DFT results

With r2SCAN+rVV10, we obtain for RbYAuTe3 (Cmcm) an E above hull of 65 meV atom⁻¹, a cohesive energy of 3.82 eV/atom, an electronic density of states at the Fermi level N(E_F) of 0.47 per eV per atom, an unrenormalized Sommerfeld coefficient γ_0 of 6.60 mJ/(mol K²), a ρ of 6.32 g/cm^3 and a formation energy with SOC of -1.071 eV/atom.
Calculations on cubic TiFeCuSn (#216) with r2SCAN meta-GGA yield an E above hull of 63 meV atom⁻¹, a cohesive energy of 4.25 eV/atom, an electronic density of states at the Fermi level N(E_F) of 0.39 per eV per atom, an unrenormalized Sommerfeld coefficient γ_0 of 3.64 mJ/(mol K²), a ρ of 8.03 g/cm^3 and a formation energy with SOC of -0.120 eV/atom.
Calculations on monoclinic Fe3Ir (#10) with r2SCAN meta-GGA yield an E above hull of 61 meV atom⁻¹, a cohesive energy of 5.38 eV/atom, an electronic density of states at the Fermi level N(E_F) of 0.36 per eV per atom, an unrenormalized Sommerfeld coefficient γ_0 of 3.36 mJ/(mol K²), a ρ of 11.68 g/cm^3 and a formation energy with SOC of -0.105 eV/atom.
With r2SCAN meta-GGA, we obtain for eta8-Cu5Sn4 an E above hull of 23 meV atom⁻¹, a cohesive energy of 3.59 eV/atom, an electronic density of states at the Fermi level N(E_F) of 0.32 per eV per atom, an unrenormalized Sommerfeld coefficient γ_0 of 6.75 mJ/(mol K²), a ρ of 8.38 g/cm^3 and a formation energy with SOC of 0.026 eV/atom.
With r2SCAN meta-GGA, we obtain for tetragonal Zr2MoB2 (#127) an E above hull of 70 meV atom⁻¹, a cohesive energy of 6.49 eV/atom, an electronic density of states at the Fermi level N(E_F) of 0.52 per eV per atom, an unrenormalized Sommerfeld coefficient γ_0 of 6.15 mJ/(mol K²) and a ρ of 7.25 g/cm^3.
In experiments on V2AlC (P63/mmc), the band gap is 0 eV (MAX phase, a metal, no gap) and the Sommerfeld coefficient is 9.08 mJ/(mol K²) (MAX phase, low-temperature heat capacity). Calculations on V2AlC MAX phase (#194) with r2SCAN+DMFT at 600 K with a fixed double counting, paramagnetic yield a DMFT gap in the paramagnetic phase of 0.0 eV, a DMFT quasiparticle mass enhancement m*/m_b of 1.20, a γ_DMFT per f.u. of 7.0 mJ/(mol K²), a largest single-axis instantaneous local moment from dynamical mean-field theory of 1.77 Bohr magnetons and a largest persistent on-site moment along one axis in the paramagnetic DMFT solution of 0.10 Bohr magnetons.
With PBEsol+DMFT, we obtain for hexagonal Co7Pd (#187) a Sommerfeld coefficient γ of 151.04 mJ/(mol K²).
Calculations on orthorhombic Ba6Au5Ge (#65) with r2SCAN meta-GGA yield an E above hull of 42 meV atom⁻¹, a cohesive energy of 3.50 eV/atom, an electronic density of states at the Fermi level N(E_F) of 0.83 per eV per atom, an unrenormalized Sommerfeld coefficient γ_0 of 23.4 mJ/(mol K²), a ρ of 8.12 g/cm^3 and a formation energy with SOC of -0.720 eV/atom.
Calculations on monoclinic CaTiF5 (#15) with r2SCAN+U yield a constant-volume heat capacity (Cv, 50 K) of 30.8 J/(mol K), a constant-volume heat capacity (Cv, 100 K) of 75.6 J/(mol K), a constant-volume heat capacity (Cv, 200 K) of 126.0 J/(mol K), a constant-volume heat capacity (Cv, 298 K) of 147.7 J/(mol K), a constant-volume heat capacity (Cv, 600 K) of 166.6 J/(mol K) and a constant-volume heat capacity (Cv, 1000 K) of 171.5 J/(mol K).
Calculations on tetragonal Ru2Ni (#139) with PBEsol+DMFT yield a Sommerfeld coefficient γ of 13.896 mJ/(mol K²).
With a learned potential, quasi-harmonic to first order, at constant pressure, without any electrons' part, on a structure that the potential relaxed and DFT didn't, we obtain for monoclinic Zr4TaNbN6 (#6) a constant-pressure heat capacity at 300 K from a machine-learning potential of 227 J/(mol K).
With r2SCAN meta-GGA, we obtain for Hf2Fe3Co (R-3m) an E above hull of 23 meV atom⁻¹, a cohesive energy of 5.50 eV/atom, an electronic density of states at the Fermi level N(E_F) of 0.53 per eV per atom, an unrenormalized Sommerfeld coefficient γ_0 of 7.50 mJ/(mol K²), a ρ of 11.26 g/cm^3 and a formation energy with SOC of -0.268 eV/atom.
In the lab, Bi2S3 (Pnma) shows a standard entropy of 200 J/(mol K) (298 K). With r2SCAN+rVV10, we obtain for Bi2S3 (R-3m) a vib. entropy (50 K) of 31.5 J/(mol K), a vib. entropy (100 K) of 76.5 J/(mol K), a vib. entropy (200 K) of 145.5 J/(mol K), a vib. entropy (298 K) of 191.5 J/(mol K), a vib. entropy (600 K) of 276.0 J/(mol K) and a vib. entropy (1000 K) of 339.5 J/(mol K).
Calculations on trigonal Ba3Se2Te (#164) with PET-OMAD-S (machine-learned potential) yield a S at 298.15 K of 288.06 J/(mol K).
With r2SCAN+rVV10, quasi-harmonic to first order, at constant pressure, with the electrons' part, if any, we obtain for cubic RbNa2Bi (#225) a r2SCAN-calculated heat capacity Cp at 300 K of 103.2 J/(mol K).
With PBEsol+DMFT, we obtain for orthorhombic Co2PtSiGe (#38) (under 6 GPa) a Sommerfeld coefficient γ of 16.710 mJ/(mol K²).
With r2SCAN meta-GGA, we obtain for monoclinic La2B8O15 (#13) a vib. entropy (50 K) of 12 J/(mol K), a vib. entropy (100 K) of 52 J/(mol K), a vib. entropy (200 K) of 155 J/(mol K), a vib. entropy (298 K) of 262 J/(mol K), a vib. entropy (600 K) of 555 J/(mol K) and a vib. entropy (1000 K) of 832 J/(mol K).
Calculations on tetragonal Ta4CoSi (#97) with PBEsol+DMFT yield a Sommerfeld coefficient γ of 15.888 mJ/(mol K²).
Calculations on monoclinic Be2(AsO4)(OH)·2H2O (#14) with r2SCAN+rVV10 yield a constant-volume heat capacity (Cv, 50 K) of 26 J/(mol K), a constant-volume heat capacity (Cv, 100 K) of 68 J/(mol K), a constant-volume heat capacity (Cv, 200 K) of 136 J/(mol K), a constant-volume heat capacity (Cv, 298 K) of 189 J/(mol K), a constant-volume heat capacity (Cv, 600 K) of 274 J/(mol K) and a constant-volume heat capacity (Cv, 1000 K) of 315 J/(mol K).
When LaSn3 (Pm-3m) is measured, the Sommerfeld coefficient is 11 mJ/(mol K²) (AuCu3 type). Calculations on AuCu3-type LaSn3 with PBEsol + spin-orbit coupling yield a Δ_SC of 0.56 meV, a relative spread of the superconducting gap of 24 %, a London penetration depth λ_L of 40 nm, a coherence length of 170 nm, a phonon-enhanced Sommerfeld coefficient of 11 mJ/(K² mol of formula units) and a D(E_F) including both spins of 0.66 per eV per atom.
Calculations on hexagonal Ba5Sb3 (#193) with r2SCAN+rVV10 yield a constant-volume heat capacity (Cv, 50 K) of 135.2 J/(mol K), a constant-volume heat capacity (Cv, 100 K) of 179.2 J/(mol K), a constant-volume heat capacity (Cv, 200 K) of 193.6 J/(mol K), a constant-volume heat capacity (Cv, 298 K) of 196.8 J/(mol K), a constant-volume heat capacity (Cv, 600 K) of 199.2 J/(mol K) and a constant-volume heat capacity (Cv, 1000 K) of 199.2 J/(mol K).
Calculations on tetragonal ZrPd14Ag (#123) with r2SCAN meta-GGA yield an E above hull of 20 meV atom⁻¹, a cohesive energy of 4.36 eV/atom, an electronic density of states at the Fermi level N(E_F) of 1.02 per eV per atom, an unrenormalized Sommerfeld coefficient γ_0 of 38.4 mJ/(mol K²) and a ρ of 11.43 g/cm^3.
With r2SCAN meta-GGA, we obtain for tetragonal Ti3Ir2Au (#123) an E above hull of 24 meV atom⁻¹, a cohesive energy of 6.06 eV/atom, an electronic density of states at the Fermi level N(E_F) of 0.72 per eV per atom, an unrenormalized Sommerfeld coefficient γ_0 of 10.20 mJ/(mol K²), a ρ of 12.86 g/cm^3 and a formation energy with SOC of -0.781 eV/atom.
With r2SCAN meta-GGA, we obtain for tetragonal Sr2AgGa4Al3 (#115) an E above hull of 31 meV atom⁻¹, a cohesive energy of 3.25 eV/atom, an electronic density of states at the Fermi level N(E_F) of 0.29 per eV per atom, an unrenormalized Sommerfeld coefficient γ_0 of 6.8 mJ/(mol K²) and a ρ of 5.00 g/cm^3.